Calculated properties

1. double perovskite Cs₂AgAsCl₆ [Fm3̄m]: r2SCAN+rVV10 mean atomic volume 27.7 Å^3/atom
2. W3TaSi2C6 [P3m1]: MACE-MPA-0 (machine-learned potential) mean atomic volume 12.1 Å^3/atom
3. Ga8Te5S3 [Pm]: r2SCAN+D3(BJ) mean atomic volume 27.2 Å^3/atom
4. trigonal CoPt₂Te₄ [P3̄m1]: r2SCAN+rVV10 mean atomic volume 23.2 Å^3/atom